Calculated properties

Task: estimate the DFT (r2SCAN) result for Ni₂Co in Cmcm, No. 63.
Answer: E above hull 14 meV atom⁻¹, energy of cohesion 4.68 eV/atom, N(E_F) 0.88 per eV per atom, band-structure Sommerfeld coefficient γ_band 6.21 mJ/(mol K²) and density ρ 9.21 g/cc

Q: What does r2SCAN+rVV10 give for RbMgI3 in Pnma?
A: The 50 K vibrational entropy is 55.0 J/(mol K), the 100 K vibrational entropy is 118.5 J/(mol K), the 200 K vibrational entropy is 196.5 J/(mol K), the 298 K vibrational entropy is 245.0 J/(mol K), the 600 K vibrational entropy is 331.0 J/(mol K) and the 1000 K vibrational entropy is 394.5 J/(mol K).

Task: estimate the r2SCAN+U result for Ni₂MgBiO₆ in R3, No. 146.
Answer: E above hull 31 meV atom⁻¹, N(E_F) 0.20 per eV per atom, band-structure Sommerfeld coefficient γ_band 4.6 mJ/(mol K²), density ρ 6.90 g/cc and DFT+SOC formation energy -1.402 eV/atom

Task: estimate the PET-OMAD-S (machine-learned potential) result for 3R-AlAgO₂ (under 6 GPa pressure).
Answer: S_298.15 68.84 J/(mol K)

Task: estimate the r2SCAN, harmonic result for BaMg5Ge2 in Immm.
Answer: ratio of upper to lower edge energy of the lowest-energy phonon gap with the r2SCAN meta-GGA (taken as 1 if gapless) 1.04, vibrational zero-point energy at the r²SCAN level 31.0 meV atom⁻¹ and r²SCAN-calculated S_vib at 298 K 268.8 J/(mol K)

Q: What does DFT (r2SCAN) give for Ga₈Ni₃Ba₃ in Immm, No. 71?
A: The E above hull is 140 meV atom⁻¹, the energy of cohesion is 3.43 eV/atom, the N(E_F) is 0.34 per eV per atom, the band-structure Sommerfeld coefficient γ_band is 11.3 mJ/(mol K²) and the density ρ is 6.37 g/cc.

Task: estimate the PBEsol+DMFT result for B20 CoSi in P2₁3, No. 198.
Answer: electronic heat capacity coefficient 0.996 mJ/(mol K²)
When it is measured, the Sommerfeld coefficient is 1.1 mJ/(mol K²) (B20).

Q: What does DFT (r2SCAN) give for Y4Mg7Ge6 in C2/m?
A: The E above hull is 32 meV atom⁻¹, the energy of cohesion is 3.66 eV/atom, the N(E_F) is 0.31 per eV per atom, the band-structure Sommerfeld coefficient γ_band is 12.4 mJ/(mol K²) and the density ρ is 4.32 g/cc.

Q: What does PBEsol+DMFT give for RuCo2Ni in Cm (+4.5% biaxial strain in the (010) plane, other dimensions held)?
A: The electronic heat capacity coefficient is 50.68 mJ/(mol K²).

Q: What does PBEsol+DMFT give for Mn₃Ge in P6₃/mmc, No. 194 (under 16 GPa pressure)?
A: The electronic heat capacity coefficient is 52.40 mJ/(mol K²).
As measured, Mn3Ge (phase not stated) at ambient pressure has a Sommerfeld coefficient of 22.48 mJ/(mol K²) (single crystal, fit over 2-15 K, low-temperature specific heat).

Q: What does DFT (r2SCAN) give for Pt₄NiCo₅ in Pmmm, No. 47?
A: The E above hull is 29 meV atom⁻¹, the energy of cohesion is 5.20 eV/atom, the N(E_F) is 0.65 per eV per atom, the band-structure Sommerfeld coefficient γ_band is 15.3 mJ/(mol K²), the density ρ is 14.63 g/cc and the DFT+SOC formation energy is -0.094 eV/atom.

Q: What does r2SCAN, harmonic, at constant volume give for Ca16Sn15SiO48 in P-1?
A: The harmonic heat capacity at 298 K by r2SCAN is 1560 J/(mol K).

Q: What does DFT (r2SCAN) give for SrCa6Ni2 in Immm?
A: The E above hull is 106 meV atom⁻¹, the energy of cohesion is 2.57 eV/atom, the N(E_F) is 0.78 per eV per atom, the band-structure Sommerfeld coefficient γ_band is 16.65 mJ/(mol K²) and the density ρ is 2.45 g/cc.

Task: estimate the PBEsol+DMFT result for A15 Ti₃Sb.
Answer: electronic heat capacity coefficient 22.536 mJ/(mol K²)

Q: What does DFT (r2SCAN) give for GaY₄N₂S in P6̄m2, No. 187?
A: The E above hull is 119 meV atom⁻¹, the energy of cohesion is 5.61 eV/atom, the N(E_F) is 0.38 per eV per atom, the band-structure Sommerfeld coefficient γ_band is 7.12 mJ/(mol K²) and the density ρ is 5.35 g/cc.

Task: estimate the DFT (r2SCAN) result for Ti5Sb3 in Pnma.
Answer: E above hull 0.0 meV atom⁻¹, energy of cohesion 4.44 eV/atom, N(E_F) 0.70 per eV per atom, band-structure Sommerfeld coefficient γ_band 13.28 mJ/(mol K²), density ρ 6.56 g/cc and DFT+SOC formation energy -0.561 eV/atom

Task: estimate the PBEsol+DMFT result for the (010) surface of orthorhombic CoSe2 in Pnnm (11.4 Å film).
Answer: electronic heat capacity coefficient 4.485 mJ/(mol K²)

Task: estimate the r2SCAN+rVV10 result for ordered FeTe₀.₇₅Se₀.₂₅ in Imm2, No. 44.
Answer: E above hull 0.0 meV atom⁻¹, energy of cohesion 3.91 eV/atom, N(E_F) 0.11 per eV per atom, band-structure Sommerfeld coefficient γ_band 0.50 mJ/(mol K²), density ρ 5.95 g/cc and DFT+SOC formation energy -0.170 eV/atom

Task: estimate the a learned potential, harmonic, at constant volume, without any electrons' part, on a structure that the potential relaxed and DFT didn't result for InMg₃Sr in P4/nmm, No. 129.
Answer: harmonic heat capacity at 298 K by a learned potential 119.0 J/(mol K)

Q: What does DFT (r2SCAN) give for Ta₄CN in C2/m, No. 12?
A: The 50 K vibrational entropy is 10.8 J/(mol K), the 100 K vibrational entropy is 45.0 J/(mol K), the 200 K vibrational entropy is 105.6 J/(mol K), the 298 K vibrational entropy is 150.6 J/(mol K), the 600 K vibrational entropy is 243.6 J/(mol K) and the 1000 K vibrational entropy is 316.8 J/(mol K).

Q: What does DFT (r2SCAN) give for GaZnSc in P6₃mc, No. 186?
A: The E above hull is 0.0 meV atom⁻¹, the energy of cohesion is 3.40 eV/atom, the N(E_F) is 0.15 per eV per atom, the band-structure Sommerfeld coefficient γ_band is 1.08 mJ/(mol K²) and the density ρ is 5.74 g/cc.

Task: estimate the DFT (r2SCAN) result for CuCoSc₄ in P4/mmm, No. 123.
Answer: E above hull 20 meV atom⁻¹, energy of cohesion 4.30 eV/atom, N(E_F) 0.62 per eV per atom, band-structure Sommerfeld coefficient γ_band 8.70 mJ/(mol K²) and density ρ 4.28 g/cc

Q: What does DFT (r2SCAN) give for Rh₃Ni in P4/mmm, No. 123?
A: The E above hull is 32 meV atom⁻¹, the energy of cohesion is 5.21 eV/atom, the N(E_F) is 1.21 per eV per atom, the band-structure Sommerfeld coefficient γ_band is 11.44 mJ/(mol K²) and the density ρ is 11.67 g/cc.

Task: estimate the DFT (r2SCAN) result for LiNdSn in P63mc (remark: 4f levels left out).
Answer: E above hull 0.0 meV atom⁻¹, N(E_F) 0.17 per eV per atom, band-structure Sommerfeld coefficient γ_band 1.17 mJ/(mol K²), density ρ 5.92 g/cc and DFT+SOC formation energy -0.772 eV/atom

Q: What does DFT (r2SCAN) give for Ga-alloyed Cu₃Sb (Ga site fraction 1/6 on the Sb sublattice)?
A: The volume change on formation from the elements is -11.9 %, the ΔH_f is 0.0672 eV/atom and the reaction energy for formation from competing phases is 0.087 eV/atom.

Task: estimate the DFT (r2SCAN) result for FeCo2Al3 in P4/mmm.
Answer: E above hull 12 meV atom⁻¹, energy of cohesion 4.58 eV/atom, N(E_F) 0.22 per eV per atom, band-structure Sommerfeld coefficient γ_band 3.06 mJ/(mol K²) and density ρ 5.99 g/cc

Q: What does DFT (PBEsol) give for Co₂LiGe in Fm3̄m, No. 225?
A: The lowest q = 0 optical phonon frequency ν_opt (minus sign if imaginary) is 233.0 1/cm, the directionally averaged linear coefficient of thermal expansion (CTE) at 300 K is 10.81 ppm/°C, the mode-averaged Grüneisen parameter at T = 300 K is 1.668, the constant-pressure heat capacity at 300 K is 87.44 J/(mol K) and the S_298.15 is 92.92 J/(mol K).

Task: estimate the PBEsol+DMFT result for ordered Hf₀.₂₅Ti₀.₇₅P in Pm3̄m, No. 221.
Answer: electronic heat capacity coefficient 3.508 mJ/(mol K²)

Task: estimate the DFT (r2SCAN) result for Ti₈ON₇ in Fm3̄m, No. 225.
Answer: 50 K vibrational entropy 3 J/(mol K), 100 K vibrational entropy 34 J/(mol K), 200 K vibrational entropy 139 J/(mol K), 298 K vibrational entropy 243 J/(mol K), 600 K vibrational entropy 478 J/(mol K) and 1000 K vibrational entropy 672 J/(mol K)

Q: What does DFT (r2SCAN) give for HfTiFe in Imma?
A: The E above hull is 20 meV atom⁻¹, the energy of cohesion is 5.37 eV/atom, the N(E_F) is 0.47 per eV per atom, the band-structure Sommerfeld coefficient γ_band is 3.36 mJ/(mol K²), the density ρ is 9.53 g/cc and the DFT+SOC formation energy is -0.137 eV/atom.

Q: What does PBEsol+DMFT give for Sr2TiRuO6 in P4/mmm (P4/mmm order with 67% unlike pairs)?
A: The electronic heat capacity coefficient is 28.70 mJ/(mol K²).

Q: What does DFT (r2SCAN) give for PtCeBa₂O₆ in Fm3̄m, No. 225?
A: The C_v(50 K) is 53 J/(mol K), the C_v(100 K) is 112 J/(mol K), the C_v(200 K) is 177 J/(mol K), the C_v(298 K) is 207 J/(mol K), the C_v(600 K) is 236 J/(mol K) and the C_v(1000 K) is 244 J/(mol K).